Computed values

At the r2SCAN level, amorphous Zr67Cu33 (remark: a learned potential made the glass) shows a density of 7.029 g/cm³, a mean coordination of 12.23, a mean bond length of 3.016 Å and a formation energy of -0.004 eV/atom.
According to r2SCAN+rVV10 shifted to the HSE06 gap, triclinic C12H16N6O10 (space group P-1) has a refractive index at 589 nm (at 51° from a) of 1.51, a refractive index at 589 nm (at 33° from c) of 1.87 and a refractive index at 589 nm (at 29° from b) of 1.91.
At the r2SCAN level, monoclinic Pt3GaB (space group P2_1/m) shows an electrons per atom (filled shells, Pt 5d) of 8.9, a band centre from the Fermi level (filled shells, Pt 5d) of -3.82 eV, an electrons per atom (filled shells, Ga 4s) of 1.2, a band centre from the Fermi level (filled shells, Ga 4s) of -7.27 eV, an electrons per atom (filled shells, Ga 4p) of 2.1 and a band centre from the Fermi level (filled shells, Ga 4p) of -4.24 eV.
According to r2SCAN, rhombohedral CoIn2SnO6 (space group R3) has a formation energy of -1.7 eV per atom.
According to r2SCAN, the (010) surface of orthorhombic ZnBe2O3 (space group Cmc2_1) has a surface ionization energy of 6.7 eV.
According to r2SCAN, tetragonal MnPd14Bi (space group P4/mmm) has a site moments (Mn) of 4.26 μB.
According to r2SCAN, LaScGa (space group P4/nmm) has a mean Bader basin volume (La) of 28.9 Å³, a mean Bader basin volume (Sc) of 14.1 Å³ and a mean Bader basin volume (Ga) of 37.3 Å³.
According to r2SCAN, orthorhombic Au5Al2Bi (space group Immm) has a states at Fermi level with spin-orbit coupling of 0.34 per eV per atom.
At the r2SCAN + spin-orbit coupling level, CB electrons in cubic In3AlSb4 (space group P-43m) (remark: The undoped crystal's own electrons and holes change the coefficient by 10 μV/K or more up to 10¹⁸ per cm³ at 900 K, and the second set's often at heavier doping and lower temperature too. Those values hang on the gap, and on giving electrons and holes the same relaxation time. r2SCAN usually makes a gap too narrow. HSE06 gives these bands a gap of 0.60 eV) shows a highest power factor over relaxation time (with a coefficient of at least 100 microvolt per K, 300 K) of 0.68 ×10¹⁰ W/(m K² s) and a highest power factor over relaxation time (with a coefficient of at least 100 microvolt per K, 600 K) of 23 ×10¹⁰ W/(m K² s).
At the r2SCAN level, tetragonal MgNiPtGa (space group I-4m2) shows a states at the Fermi level of 0.29 per eV per atom.
According to GW (G0W0@r2SCAN), triclinic Zr7O8N4 (space group P1) has a theoretical band gap of 4.3 eV.
At the r2SCAN level, tetragonal NiZnGa2 (space group P4_2/mnm) shows a width of the hyperbolic range of photon energy of 0.00 eV, a chroma C* of 5, a lightness L* of 83, a redness a* of 1, a yellowness b* of 5 and a least plasma energy over polarisations of 3.30 eV.
According to r2SCAN, CoNi2Pt (space group I4/mmm) has a states at Fermi level with spin-orbit coupling of 1.00 per eV per atom and a cohesive energy with spin-orbit coupling of 4.79 eV/atom.
According to r2SCAN, orthorhombic Mg3RhPd (space group Cmcm) has a mean Bader charge (Mg) of 1.50 e, a mean Bader charge (Rh) of -2.42 e and a mean Bader charge (Pd) of -2.07 e.
At the r2SCAN level, Zr2TlC (space group P63/mmc) shows a percent change of axes for 1 percent of volume (a) of 0.30 and a percent change of axes for 1 percent of volume (c) of 0.39.
At the r2SCAN level, Be7SiN6 (space group Pmm2) (temperature: 300) shows a lattice thermal conductivity along c at 300 K by the Boltzmann equation in r2SCAN of 25.98 W/(m K).
At the vdW-DF-C09 level, monoclinic Ni4AuIn (space group C2/m) shows a volume of 13 Å³ per atom.
According to r2SCAN, orthorhombic VCr2Ga (space group Ama2) (at 300 K) has a frequency below which heat is carried (50%) of 122 cm-1 and a frequency below which heat is carried (90%) of 202 cm-1.
At the r2SCAN+rVV10 level, NbOCl2 (space group C2/m) shows an electron mass (along b) of 0.42 m_e, an electron mass (at 7° from the normal to the ab plane) of 1.5 m_e and an electron mass (at 7° from a) of 6.0 m_e.
According to r2SCAN+rVV10, monoclinic Ac4N2Te2S (space group C2/m) has a field gradient Vzz (N) of -1.61 ×10²¹ V/m², a field gradient's asymmetry (N) of 0.64, a quadrupole coupling size (N) of 0.798 MHz, a highest NQR line (N) of 0.727 MHz, a field gradient Vzz (Te) of -2.12 ×10²¹ V/m² and a field gradient's asymmetry (Te) of 0.55.
At the r2SCAN level, orthorhombic VCrC (space group Fdd2) shows a volume of 10 Å³ per atom.
According to r2SCAN + spin-orbit coupling, p-type carriers in rhombohedral Ba3Sc4O9 (space group R-3) has a Seebeck coefficient at 900 K (doping 1e+18 per cm³) of 821 μV/K, a Seebeck coefficient at 900 K (doping 1e+19 per cm³) of 623 μV/K, a Seebeck coefficient at 900 K (doping 1e+20 per cm³) of 426 μV/K and a Seebeck coefficient at 900 K (doping 1e+21 per cm³) of 239 μV/K.
At the r2SCAN+U level, monoclinic InMoO4 (space group P2_1/c) shows a quadrupole coupling size (Mo) of 2.02 MHz and a highest NQR line (Mo) of 0.601 MHz.
According to r2SCAN+D3(BJ)-ATM, Cl substituting for Se (site 2 of 5) in Ga7AlTe3Se5 (space group P3m1) (1 in 15) (remark: doubtful: it includes the strain energy of another functional's geometry) has a substitution energy of 1.3 eV.
At the HSE06 level, O incorporated on the P sublattice in orthorhombic In4AsP3 (space group Amm2) (site 4d at 0 0.25 0.62) shows a transition level above valence band (+1/0) of 0.98 eV and a transition level below conduction band (+1/0) of 0.12 eV.
At the r2SCAN level, hexagonal Hf5Nb (space group P-62m) shows a volume of 22 Å³ per atom.
According to r2SCAN, orthorhombic AlAsO4 (space group Cmmm) (at 600 K) has a lattice thermal conductivity (a) of 22 W/(m K), a lattice thermal conductivity (b) of 11 W/(m K) and a lattice thermal conductivity (c) of 28 W/(m K).
At the r2SCAN+SOC level, triclinic Sr2Sc2Si2PN5 (space group P1) shows a volume of 15 Å³ per atom.
At the r2SCAN level, monoclinic La2RuAgIn (space group P2_1/m) shows a states at the Fermi level of 0.59 per eV per atom.
At the r2SCAN+rVV10 with HSE06 band edges level, the BaMoO4(001)/AlInP2(100) [zincblende (110)] heterojunction, coincidence cell 2 shows a valence offset (film less substrate) of -3.69 eV and a conduction offset (film less substrate) of -0.356 eV.
According to HSE06, tetragonal MgCdSe2 (space group P-4m2) has a theoretical least direct gap of 2.49 eV.
At the HSE06 + spin-orbit coupling level, p-type carriers in hexagonal YZnGe (space group P6_3/mmc) shows a Seebeck coefficient at 600 K (doping 1e+18 per cm³) of -13 μV/K, a Seebeck coefficient at 600 K (doping 1e+19 per cm³) of -13 μV/K, a Seebeck coefficient at 600 K (doping 1e+20 per cm³) of -13 μV/K and a Seebeck coefficient at 600 K (doping 1e+21 per cm³) of -14 μV/K.